| crystal | symmetry | system | method | electron band mass [m0] |
|---|---|---|---|---|
| C10H14B2CdCl4N2O4 | P-1 | - | r2SCAN+rVV10 | 33.00 |
| rhombohedral ZrHf₃S₈ | R3̄m | +3.6% [11̄00] uniaxial strain | HSE06+D3 | 0.50 |